Calculated properties

film of Ga (010) on OsO2 (110) by r2SCAN+rVV10 -> spacing 1.36 Å
Ni(001) on MgTiO3(10−14) (ilmenite structure) by r2SCAN+rVV10 -> spacing 1.39 Å